Computed values

We ran r²SCAN on B on Si's site next to a vacancy of Si in diamond cubic Si (space group Fd-3m) and found that its transition level above valence band (+1/0) is 0.09 eV and its transition level above valence band (0/-1) is 0.51 eV.
We ran HSE on a Ge_As center in monoclinic IrRhHf2As2 (space group Pm) (site 1b at 0.62 0.5 0.38) and found that its transition level above valence band (0/-1) is 0.01 eV and its transition level below conduction band (0/-1) is 0.55 eV.
We ran r2SCAN+rVV10 with HSE06 band edges on a Sb_Sn center in rhombohedral SnGeTe2 (space group R3m) and found that its transition level above valence band (0/-1) is 0.01 eV and its transition level below conduction band (0/-1) is 0.27 eV.
We ran r2SCAN with HSE06 band edges on Al on Zr's site in Cs2ZrF6 (space group P-3m1) (remark: further charges may be stable) and found that its transition level above valence band (0/-1) is 3.90 eV and its transition level below conduction band (0/-1) is 5.32 eV.
We ran r2SCAN with HSE06 band edges on a H_i center in tetragonal CuSrSF (space group P4/nmm) and found that its transition level above valence band (+1/0) is 1.33 eV, its transition level below conduction band (+1/0) is 1.54 eV, its transition level above valence band (0/-1) is 1.55 eV and its transition level below conduction band (0/-1) is 1.32 eV.
When an As_In center in cubic Al3InAs4 (space group P-43m) is calculated with r2SCAN with HSE06 band edges, the transition level above valence band (+2/+1) is 0.58 eV, the transition level below conduction band (+2/+1) is 1.60 eV, the transition level above valence band (+1/0) is 1.04 eV, the transition level below conduction band (+1/0) is 1.13 eV, the transition level above valence band (0/-1) is 2.14 eV and the transition level below conduction band (0/-1) is 0.04 eV.
When a V_Ga center in monoclinic AlGaTe3 (space group Cc) is calculated with HSE (remark: further charges may be stable), the transition level above valence band (+1/-1) is 0.46 eV, the transition level below conduction band (+1/-1) is 0.94 eV, the transition level above valence band (-1/-2) is 0.94 eV, the transition level below conduction band (-1/-2) is 0.46 eV, the transition level above valence band (-2/-3) is 1.21 eV and the transition level below conduction band (-2/-3) is 0.20 eV.
We ran DD-RSH-CAM on a V_O center in cubic ScY3O6 (space group Ia-3) and found that its transition level above valence band (-1/-2) is 6.51 eV and its transition level below conduction band (-1/-2) is 0.21 eV.
When a Rh_In center in rhombohedral GaInZnO4 (space group R3m) is calculated with DD-RSH-CAM (remark: further charges may be stable), the transition level above valence band (+4/+1) is 0.80 eV, the transition level below conduction band (+4/+1) is 3.67 eV, the transition level above valence band (+1/0) is 1.95 eV and the transition level below conduction band (+1/0) is 2.52 eV.
When an Al_Ge center in B20 RuGe (space group P213) is calculated with r2SCAN with HSE06 band edges, the transition level above valence band (0/-1) is 0.01 eV and the transition level below conduction band (0/-1) is 0.60 eV.
When a V_As center in orthorhombic Mg5Rb2As4 (space group Cmcm) (site 8f at 0 0.27 0.1) is calculated with DD-RSH-CAM, the transition level above valence band (+3/+2) is 0.22 eV, the transition level below conduction band (+3/+2) is 2.20 eV, the transition level above valence band (+2/+1) is 0.61 eV, the transition level below conduction band (+2/+1) is 1.81 eV, the transition level above valence band (+1/0) is 2.00 eV and the transition level below conduction band (+1/0) is 0.42 eV.
When a V_Se center in monoclinic Ga2Ag2TeSe3 (space group C2) (site 4c at 0.25 0.23 0.29) is calculated with HSE, the transition level above valence band (+2/0) is 0.43 eV, the transition level below conduction band (+2/0) is 0.93 eV, the transition level above valence band (0/-1) is 1.09 eV and the transition level below conduction band (0/-1) is 0.28 eV.
We ran HSE on a Tb_Mg center in orthorhombic Mg3Cs4H10 (space group Cmce) (site 8f at 0 0.12 0.84) (remark: 4f levels left out) and found that its transition level above valence band (+1/0) is 3.02 eV, its transition level below conduction band (+1/0) is 1.25 eV, its transition level above valence band (0/-1) is 4.04 eV and its transition level below conduction band (0/-1) is 0.23 eV.
We ran DD-RSH-CAM on F on O's site in KH3Se2O8 (space group P21/c) (site 4e at 0.38 0.22 0.88) and found that its transition level above valence band (+1/-1) is 5.08 eV and its transition level below conduction band (+1/-1) is 4.26 eV.
When substitutional vanadium on the germanium site in monoclinic Sr5Ge2N6 (space group C2/c) is calculated with r2SCAN with HSE06 band edges (remark: further charges may be stable), the transition level above valence band (+1/0) is 2.22 eV.
When a La_Sr center in monoclinic SrBa5O6 (space group C2/m) is calculated with HSE, the transition level above valence band (+1/0) is 3.48 eV and the transition level below conduction band (+1/0) is 0.00 eV.